Calculated properties

At the r2SCAN level, orthorhombic Mg2Zn3 (Cmce, No. 64) shows a C44 of 29.2 GPa, a C55 of 64.2 GPa and a C66 of 35.9 GPa.

At the r2SCAN+rVV10 level, TlInSiS4 (Pnma) (remark: elastically unstable) shows a C11 of 60.8 GPa, a C12 of 6.1 GPa, a C13 of 11.6 GPa, a C22 of 43.2 GPa, a C23 of 9.7 GPa and a C33 of 26.9 GPa.